{"compound": "Ge3As2", "space_group": "C2/m", "method": "r²SCAN", "unit cell volume (20 atoms) [Å³]": 533.4, "volume per atom [Å³]": 26.67}
{"compound": "CoPtSi2", "space_group": "Pmn21", "method": "MACE-MPA-0 (machine-learned potential)", "unit cell volume [Å³]": 108.1, "number of formula units Z": 2}
{"compound": "ZrNb3", "space_group": "No. 67", "method": "r²SCAN", "unit cell volume (16 atoms) [Å³]": 307.4}
{"compound": "Ni2Ag2SnSb", "space_group": "No. 99", "method": "PBEsol", "unit cell volume [Å³]": 99.55, "number of formula units Z": 1}
{"compound": "CoNiSi2", "space_group": "P4/mmm", "method": "PBEsol", "unit cell volume (4 atoms) [Å³]": 42.63}
{"compound": "Ta7C3", "space_group": "No. 147", "method": "r²SCAN", "unit cell volume (Z = 2) [Å³]": 287.2, "volume per atom [Å³]": 14.36}
{"compound": "V2Fe", "space_group": "P-3m1", "method": "r²SCAN", "unit cell volume (6 atoms) [Å³]": 71.47}
{"compound": "LiIn5S8", "space_group": "No. 216", "method": "HSE06", "unit cell volume (Z = 4) [Å³]": 1259}
{"compound": "Pd3PtAg2S6", "space_group": "No. 164", "method": "HSE06", "unit cell volume (Z = 1) [Å³]": 226.5}
{"compound": "Ga2PAs", "space_group": "P-4m2", "method": "PBE", "unit cell volume (8 atoms) [Å³]": 177.8, "volume per atom [Å³]": 22.23}
{"compound": "La2AsSe", "space_group": "No. 59", "method": "BEEF-vdW", "unit cell volume (8 atoms) [Å³]": 235.8, "volume per atom [Å³]": 29.48}
{"compound": "In2AlGaN2Sb2", "space_group": "Pm", "method": "r²SCAN+D4", "unit cell volume [Å³]": 174.9, "number of formula units Z": 1, "volume per atom [Å³]": 21.86}